1. Mn₂Rh₃Ir₂ in C2/m: r²SCAN DOS at EF with SOC 0.85 per eV per atom, cohesive energy including spin-orbit coupling 5.24 eV per atom
2. Ra₄Mn₃CmO₁₂ in R3̄m: r2SCAN+U DOS at EF with SOC 0.15 per eV per atom
3. Y3Mg3Pd2Pt in P-62m: r²SCAN DOS at EF with SOC 0.76 per eV per atom
4. CuSnGeTe₃ in P2₁/m: r2SCAN+rVV10 DOS at EF with SOC 0.47 per eV per atom